Calculated properties

formula	symmetry	case	functional	remark	result
MgSnO3	R3c	electrons	r2SCAN with spin–orbit coupling	-	S at carrier concentration 1e+18 cm⁻³ and T = 300 K -349 μV K⁻¹; S at carrier concentration 1e+19 cm⁻³ and T = 300 K -165 μV K⁻¹; S at carrier concentration 1e+20 cm⁻³ and T = 300 K -47 μV K⁻¹
Cs₃Ce₃SnSe₈	#166	-	r2SCAN+rVV10	-	average Bader charge of Cs 0.79 e; average Bader charge of Ce 1.84 e; average Bader charge of Sn 1.21 e; average Bader charge of Se -1.14 e
ordered TiI₀.₅Br₁.₅	#31	-	r2SCAN+U+rVV10	-	E_hull 10 meV per atom; mass density 4.35 g cm⁻³; formation enthalpy with spin-orbit coupling -1.336 eV/atom
NdPuZn₂Sb₂O₂	#99	-	DFT-r2SCAN	-	abs(ms) on Pu (SOC, no 4f moments) 4.24 μ_B
MnC₂	#191	at the lattice parameters of MnB₂	DFT-r2SCAN	-	density of states within about 0.4 eV of the Fermi energy 0.522 states/eV per atom; Γ-point frequency of the computational cell's topmost phonon branch 474.4 1/cm; highest spin magnetic moment among all atomic sites 3.555 μ_B
RbBeScO₃	#11	-	DFT-HSE06	-	calculated smallest direct gap 5.88 eV; calculated band gap including spin-orbit coupling 5.79 eV
Ca₆HfO₈	#225	-	DFT-r2SCAN	-	lowest optical phonon frequency at Γ (imaginary shown as negative) 121.5 1/cm; mean high-frequency relative permittivity 3.390; mean long-wavelength refractive index 1.841; birefringence (ne − no) 0.000
HfPtAl	#190	-	DFT-r2SCAN	metallic, and in good metals electrons carry most of the heat	Pugh's ductility index (B/G) 2.75; longitudinal elastic wave velocity (vl) 4.52 km/s; vt 2.24 km/s; mean sound velocity vm 2.51 km/s; Debye temperature (ΘD) 288 K; glass limit of κ_lat 0.75 W m⁻¹ K⁻¹
HfTaZrSi₆	#3	-	PET-OMAD-S (machine-learned potential)	-	lowest optical phonon frequency at Γ (imaginary shown as negative) 96.87 1/cm
ZrSiO4	I41/amd	F on O's site next to La on Zr's site	PBE0	F_O–La_Zr(-2) has rearranged away from the named sites; the host may rearrange around F_O–La_Zr(-2)	(0/2-) thermodynamic transition level above the valence band edge 6.10 eV
Y₂FeNi	#123	-	DFT-r2SCAN	-	V/N 20.0 Å³/atom
Zr₃Ni₂Ge₄	#12	-	DFT-r2SCAN	-	bulk elastic modulus 144 GPa
LaGaSe2	Cm	-	r2SCAN and r2SCAN+rVV10	signs depend on the cell's orientation	Pockels coefficient r33 5.78 pm/V; Pockels coefficient r23 -2.06 pm/V; Pockels coefficient r13 -1.95 pm/V; Pockels coefficient r21 -1.29 pm/V; Pockels coefficient r11 -0.92 pm/V; Pockels coefficient r31 -0.66 pm/V
CsTlNbCl₆	#15	-	r2SCAN+rVV10	-	asymptotic Curie temperature 5.8 K
Rb4LiPa3S8	R-3m	-	DFT-HSE06	-	calculated Eg (one spin channel) 3.37 eV
V₂Nb₅	#166	-	DFT-PBEsol	-	lowest optical phonon frequency at Γ (imaginary shown as negative) 104.5 1/cm
Ga₄AlAs₃N₂	#5	-	PBEsol+D3(BJ)	-	V/N 17.0 Å³/atom
YbMgPd	#62	-	DFT-r2SCAN	-	elastic stiffness constant C11 94.2 GPa; elastic stiffness constant C12 54.2 GPa; elastic stiffness constant C13 39.4 GPa; elastic stiffness constant C22 86.9 GPa; elastic stiffness constant C23 54.0 GPa; elastic stiffness constant C33 98.9 GPa
Fe5(PO4)4	P-1	-	r2SCAN+U shifted to the HSE06 gap	-	calculated onset energy in excess of the band gap Eg 0.01 eV; direct-transition absorption onset at α = 10 × 10⁴ cm⁻¹ 1.78 eV; direct optical absorption coefficient α at λ = 589 nm 0.00 per μm; ideal solar cell efficiency η (thickness L = 0.5 μm, direct absorption) 15.2 %
DyCrB₄	#55	-	DFT-r2SCAN	-	elastic stiffness constant C44 216 GPa; elastic stiffness constant C55 214 GPa; elastic stiffness constant C66 237 GPa
AgAlSiSe₄	#82	point defect B_{Si}, Δμ at the growth limit of lowest defect ΔHf	r2SCAN+rVV10 with HSE06 band edges	-	defect formation energy E^f for a mid-gap Fermi level 0.04 eV
C₁₂H₆N₄	#14	-	r2SCAN+rVV10	-	formation enthalpy 0.15 eV/atom
PbZnS₂	#123	at the lattice parameters of PbZnSe₂	N12-SX	-	density of states within about 0.2 eV of the Fermi energy 0.127 states/eV per atom
HfCuGe	Pnma	(100) surface, ending in half a plane of Hf over Hf and, on the other side, ending in half a plane of Hf over Cu	DFT-r2SCAN	-	average surface formation energy 2.12 J m-2; average of the principal surface stresses (mean of both faces, tension positive) 0.5 N/m
BaSc₂F₈	#12	-	DFT-r2SCAN	-	dominant Raman mode frequency 198 1/cm; % of total integrated Raman intensity in the dominant peak 23; absolute Raman scattering efficiency of the strongest line 24 ×10⁻⁹ per cm per sr; Raman efficiency summed over all modes 100 ×10⁻⁹ per cm per sr; orientationally averaged clamped-ion permittivity 2.69
C₁₈H₂₀CuN₄O₆	#2	(010) face, outermost layer H, subsurface O (out of COH), N, H, C, CH (out of COH), CH, C and C, from the bulk band edges	DFT-HSE06	-	surface ionization potential 6.00 eV
Y₂Pd₂Zn₃	#12	-	DFT-r2SCAN	-	bulk elastic modulus 95 GPa
Ba₂AgAu₃As₄	#115	-	DFT-r2SCAN	-	plasma energy ħω_p 3.73 eV; Fermi velocity vF (rms) 5.39 ×10⁵ m/s; product of electrical resistivity ρ and carrier mean free path λ 20.9 ×10⁻¹⁶ Ω m²; smallest intraband plasma frequency 2.04 eV; highest plasma frequency ωp in any direction 4.34 eV; resistivity × MFP along the best axis 15.9 ×10⁻¹⁶ Ω m²
Ca₂AsPO₇	#8	-	DFT-r2SCAN	without LO-TO splitting	highest optical phonon frequency at Γ 1072 1/cm
ErCoC	#131	-	PBEsol+DMFT	4f levels left out	calculated electronic band gap 0.00 eV
Y₂ScAg	#123	-	DFT-PBEsol	-	second-order elastic constant C13 51.83 GPa; second-order elastic constant C33 60.05 GPa; second-order elastic constant C44 42.25 GPa; isotropic Poisson ratio (VRH) 0.319; isotropic aggregate VP 4.020 km/s; transverse acoustic velocity vT in polycrystalline form 2.071 km/s
Ti2MnCoPt2Ga2	P-4m2	-	DFT-r2SCAN	-	Fermi-level DOS including spin-orbit effects 0.67 per eV per atom